{"compound": "2L-CaTeO₃", "method": "r2SCAN+rVV10", "remark": "this method failed a lab check: normal stiffness", "interlayer normal stiffness [GPa/nm]": 67.6}